DFT results

1. CrNbO4 [I4_1md]: r²SCAN+U mass density 5.31 g cm⁻³, formation energy ΔEcp relative to the most competing phases 8 meV atom⁻¹
2. K2MgSnS4 [P2/m]: DFT-r2SCAN mass density 3.12 g cm⁻³, formation energy ΔEcp relative to the most competing phases 35 meV atom⁻¹, cohesive energy Ec 3.52 eV/atom